Computed values

Task: estimate the r2SCAN meta-GGA result for NiTi4Si4 [Pnma].
Answer: Bader volume averaged over Ti sites 10.3 Å^3, Bader volume averaged over Ni sites 12.6 Å^3 and Bader volume averaged over Si sites 17.9 Å^3

Q: What does r2SCAN+rVV10 give for RbCdBrCl2 [P4/mmm]?
A: The Bader volume averaged over Rb sites is 30.1 Å^3, the Bader volume averaged over Cd sites is 15.5 Å^3, the Bader volume averaged over Br sites is 37.0 Å^3 and the Bader volume averaged over Cl sites is 32.0 Å^3.

Q: What does r2SCAN+U give for Cu2FeAsO6 [P1]?
A: The Bader volume averaged over Cu sites is 8.9 Å^3, the Bader volume averaged over Fe sites is 7.8 Å^3, the Bader volume averaged over As sites is 6.0 Å^3 and the Bader volume averaged over O sites is 11.1 Å^3.

Task: estimate the r2SCAN meta-GGA result for Pu2ThC2 [R-3m].
Answer: Bader volume averaged over Th sites 20.7 Å^3, Bader volume averaged over Pu sites 28.9 Å^3 and Bader volume averaged over C sites 15.1 Å^3

Q: What does r2SCAN meta-GGA give for Ti6BP2 [P-62m]?
A: The Bader volume averaged over Ti sites is 11.2 Å^3, the Bader volume averaged over B sites is 15.6 Å^3 and the Bader volume averaged over P sites is 21.3 Å^3.

Q: What does r2SCAN+rVV10 give for CsCeSiSe4 [P212121]?
A: The Bader volume averaged over Cs sites is 39.2 Å^3, the Bader volume averaged over Ce sites is 21.3 Å^3, the Bader volume averaged over Si sites is 7.8 Å^3 and the Bader volume averaged over Se sites is 37.0 Å^3.

Q: What does r2SCAN meta-GGA give for Ag5O2(PO4)2 [P-1]?
A: The Bader volume averaged over Ag sites is 16.5 Å^3, the Bader volume averaged over P sites is 2.9 Å^3 and the Bader volume averaged over O sites is 14.1 Å^3.

Q: What does r2SCAN meta-GGA give for La2MgZn5 [Cmcm]?
A: The Bader volume averaged over La sites is 25.8 Å^3, the Bader volume averaged over Mg sites is 13.2 Å^3 and the Bader volume averaged over Zn sites is 21.9 Å^3.

Q: What does r2SCAN meta-GGA give for InAuMgLa [F-43m]?
A: The Bader volume averaged over La sites is 22.4 Å^3, the Bader volume averaged over Mg sites is 8.1 Å^3, the Bader volume averaged over Au sites is 34.0 Å^3 and the Bader volume averaged over In sites is 33.7 Å^3.

Task: estimate the r2SCAN meta-GGA result for MgSrBa3 [C2/m].
Answer: Bader volume averaged over Ba sites 47.7 Å^3, Bader volume averaged over Sr sites 70.4 Å^3 and Bader volume averaged over Mg sites 60.4 Å^3

Q: What does r2SCAN+rVV10 give for C8H11NO2S [P-1]?
A: The Bader volume averaged over C sites is 10.6 Å^3, the Bader volume averaged over H sites is 6.0 Å^3, the Bader volume averaged over O sites is 17.8 Å^3, the Bader volume averaged over N sites is 13.1 Å^3 and the Bader volume averaged over S sites is 5.5 Å^3.

Task: estimate the r2SCAN meta-GGA result for U2PS [R-3m].
Answer: Bader volume averaged over U sites 21.3 Å^3, Bader volume averaged over P sites 24.7 Å^3 and Bader volume averaged over S sites 22.7 Å^3

Task: estimate the r2SCAN meta-GGA result for Pd2Ba2Si [Fdd2].
Answer: Bader volume averaged over Ba sites 27.4 Å^3, Bader volume averaged over Pd sites 25.2 Å^3 and Bader volume averaged over Si sites 24.4 Å^3

Q: What does r2SCAN+rVV10 give for C10H4I2O3 [P-1]?
A: The Bader volume averaged over C sites is 8.9 Å^3, the Bader volume averaged over H sites is 6.1 Å^3, the Bader volume averaged over O sites is 16.6 Å^3 and the Bader volume averaged over I sites is 43.2 Å^3.

Q: What does r2SCAN meta-GGA give for Nd3Mn4Sn4 [Immm]?
A: The Bader volume averaged over Nd sites is 22.0 Å^3, the Bader volume averaged over Mn sites is 17.4 Å^3 and the Bader volume averaged over Sn sites is 31.5 Å^3.

Q: What does r2SCAN meta-GGA give for Nb10CaO18 [Pc]?
A: The Bader volume averaged over Ca sites is 13.2 Å^3, the Bader volume averaged over Nb sites is 10.9 Å^3 and the Bader volume averaged over O sites is 12.7 Å^3.

Q: What does r2SCAN+U give for MgV2O10P2 [C2/m]?
A: The Bader volume averaged over Mg sites is 4.6 Å^3, the Bader volume averaged over V sites is 7.8 Å^3, the Bader volume averaged over P sites is 2.7 Å^3 and the Bader volume averaged over O sites is 15.6 Å^3.

Task: estimate the r2SCAN meta-GGA result for Sn2PtLa [Immm].
Answer: Bader volume averaged over La sites 23.5 Å^3, Bader volume averaged over Pt sites 26.1 Å^3 and Bader volume averaged over Sn sites 25.1 Å^3

Task: estimate the r2SCAN meta-GGA result for Au3In2Bi [Cmcm].
Answer: Bader volume averaged over Au sites 24.3 Å^3, Bader volume averaged over In sites 20.6 Å^3 and Bader volume averaged over Bi sites 26.9 Å^3

Task: estimate the r2SCAN meta-GGA result for W14VTi [Cmmm].
Answer: Bader volume averaged over Ti sites 9.3 Å^3, Bader volume averaged over V sites 10.4 Å^3 and Bader volume averaged over W sites 16.5 Å^3

Task: estimate the r2SCAN meta-GGA result for Ga6Rh4Ca [P-6m2].
Answer: Bader volume averaged over Ca sites 13.3 Å^3, Bader volume averaged over Rh sites 19.9 Å^3 and Bader volume averaged over Ga sites 14.3 Å^3

Task: estimate the r2SCAN meta-GGA result for Ca2Zn15Ga2 [R-3m].
Answer: Bader volume averaged over Ca sites 13.9 Å^3, Bader volume averaged over Zn sites 16.0 Å^3 and Bader volume averaged over Ga sites 18.0 Å^3

Task: estimate the r2SCAN+U result for Ni5Se4O12Cl2 [P-1].
Answer: Bader volume averaged over Ni sites 9.3 Å^3, Bader volume averaged over Se sites 17.2 Å^3, Bader volume averaged over Cl sites 27.6 Å^3 and Bader volume averaged over O sites 13.3 Å^3

Q: What does r2SCAN meta-GGA give for ordered Sn0.25Ge0.25Si0.5 [I-42d]?
A: The Bader volume averaged over Sn sites is 27.8 Å^3, the Bader volume averaged over Ge sites is 23.7 Å^3 and the Bader volume averaged over Si sites is 22.4 Å^3.

Q: What does r2SCAN meta-GGA give for rubidium calcium fluoride [Pm-3m]?
A: The Bader volume averaged over Rb sites is 26.2 Å^3, the Bader volume averaged over Ca sites is 11.2 Å^3 and the Bader volume averaged over F sites is 16.9 Å^3.

Task: estimate the r2SCAN+rVV10 result for CaPa2Se6 [C2/m].
Answer: Bader volume averaged over Ca sites 14.3 Å^3, Bader volume averaged over Pa sites 20.0 Å^3 and Bader volume averaged over Se sites 39.6 Å^3

Q: What does r2SCAN meta-GGA give for Hg3Ce [P63/mmc]?
A: The Bader volume averaged over Ce sites is 21.9 Å^3 and the Bader volume averaged over Hg sites is 26.5 Å^3.

Q: What does r2SCAN meta-GGA give for GdCu2Ge2 [I4/mmm]?
A: The Bader volume averaged over Gd sites is 17.7 Å^3, the Bader volume averaged over Cu sites is 14.1 Å^3 and the Bader volume averaged over Ge sites is 19.3 Å^3.

Task: estimate the r2SCAN meta-GGA result for Sn3W(PO4)6 [R3].
Answer: Bader volume averaged over Sn sites 9.3 Å^3, Bader volume averaged over W sites 8.6 Å^3, Bader volume averaged over P sites 2.7 Å^3 and Bader volume averaged over O sites 16.2 Å^3

Task: estimate the r2SCAN+rVV10 result for C12H14AgN7O3 [C2/c].
Answer: Bader volume averaged over Ag sites 20.9 Å^3, Bader volume averaged over C sites 8.4 Å^3, Bader volume averaged over O sites 16.3 Å^3, Bader volume averaged over N sites 11.9 Å^3 and Bader volume averaged over H sites 5.6 Å^3

Q: What does r2SCAN meta-GGA give for PdAgNa2Cl6 [P1]?
A: The Bader volume averaged over Na sites is 9.7 Å^3, the Bader volume averaged over Ag sites is 18.2 Å^3, the Bader volume averaged over Pd sites is 14.5 Å^3 and the Bader volume averaged over Cl sites is 29.8 Å^3.

Task: estimate the r2SCAN+U+rVV10 result for CrSrRbCl6 [P-31c].
Answer: Bader volume averaged over Rb sites 28.6 Å^3, Bader volume averaged over Sr sites 19.3 Å^3, Bader volume averaged over Cr sites 9.2 Å^3 and Bader volume averaged over Cl sites 34.5 Å^3